DFT results

formula & space group & functional & remark & result \\
\hline
Mo2Co & Fm-3m, No. 225 & MACE-MPA-0 (machine-learned potential) & not the ground state & cell volume V (Z = 4) 185.6 Å³ \\
CrMnRhGe & F-43m, No. 216 & r2SCAN & - & cell volume V (Z = 4) 219.2 Å³ \\
Sr2PaP3 & Immm & r2SCAN+rVV10 & - & cell volume V 316.3 Å³; number of atoms in the cell 12 \\
Hf2TiB6 & R-3m, No. 166 & PBEsol & - & cell volume V (hexagonal axes) 252.0 Å³; number of atoms in the cell 27 \\
Rb2Ca2AsP & P4mm, No. 99 & r2SCAN+rVV10 & - & cell volume V 200.1 Å³; number of formula units Z 1 \\
LiCaAlF6 (LiCAF) & - & LDA & - & cell volume V (Z = 2) 197.1 Å³; volume per atom 10.95 Å³ \\
LiTeF5 & P4/n, No. 85 & r2SCAN+D4 & - & cell volume V (14 atoms) 189.4 Å³ \\
Ti2CN & P-3m1, No. 164 & PET-OMat-S (machine-learned potential) & - & cell volume V (Z = 1) 39.74 Å³ \\
SrSb2 & P2_1/m, No. 11 & r2SCAN+rVV10 & - & cell volume V (Z = 2) 191.0 Å³ \\
Li2BaTiO4 & I-42m, No. 121 & PBEsol & - & cell volume V 208.3 Å³; number of formula units Z 2 \\
Ag2GeSTe2 & Cmc2_1, No. 36 & PET-OMat-S (machine-learned potential) & - & cell volume V (Z = 4) 689.1 Å³; volume per atom 28.71 Å³ \\
LuTi2TaO8 & I-4m2, No. 119 & r2SCAN & - & cell volume V 292.3 Å³; number of atoms in the cell 24 \\
Ra7SrO8 & P4/mmm, No. 123 & r2SCAN+rVV10 & - & cell volume V 358.2 Å³; number of atoms in the cell 16 \\
alpha-MoGe2 & - & PET-OMAD-S (machine-learned potential) & - & cell volume V (12 atoms) 185.3 Å³ \\
GaSbO4 & P2/c & PBEsol+U & - & cell volume V 127.8 Å³; number of formula units Z 2; volume per atom 10.65 Å³ \\
Li2PdH2 & I4/mmm & r2SCAN & - & cell volume V (Z = 2) 97.96 Å³ \\
La2Ag2SiZn & P3m1, No. 156 & BEEF-vdW & - & cell volume V (6 atoms) 147.9 Å³ \\
defect chalcopyrite CdAl2Se4 & I-4, No. 82 & Hartree-Fock & - & cell volume V 397.8 Å³; number of atoms in the cell 14 \\
LaCd2Si2 & I4/mmm & r2SCAN & - & cell volume V 219.0 Å³; number of formula units Z 2; volume per atom 21.90 Å³ \\
Pb2PoS & R-3m, No. 166 & r2SCAN & - & cell volume V (hexagonal axes) 1145 Å³; number of atoms in the cell 36; volume per atom 31.81 Å³ \\
wurtzite MgTe & P63mc & LDA & - & cell volume V 129.2 Å³; number of formula units Z 2 \\
BeSnPSb & Cc, No. 9 & PBEsol & - & cell volume V 370.6 Å³; number of formula units Z 4 \\
Cr2FePt9 & P4/mmm & PET-OMat-S (machine-learned potential) & - & cell volume V 179.1 Å³; number of atoms in the cell 12; volume per atom 14.93 Å³ \\
Ca2CdTeO6 & P2_1/c, No. 14 & r2SCAN & - & cell volume V (Z = 2) 255.8 Å³ \\